Calculated properties

GGA-PBEsol gives tetragonal ordered Cd₀.₇₅Hg₀.₂₅TlCl (I4̄2m, #121) a volume of the conventional unit cell (24 atoms) of 668.5 Å³ and a volume per atom of 27.85 Å³.
r²SCAN+rVV10 predicts that tetragonal OsCaO₄ (I4₁/a, #88) has a volume of the conventional unit cell of 304.5 Å³ and a number of atoms in the cell of 24.